{"formula": "neodymium aluminate", "sg": "R3̄c", "xc": "HSEsol", "remark": "4f levels left out", "theoretical energy band gap [eV]": 5.8}
{"formula": "LaGeS3", "sg": "Pna21", "xc": "hybrid DFT (HSE06)", "theoretical energy band gap [eV]": 0.0}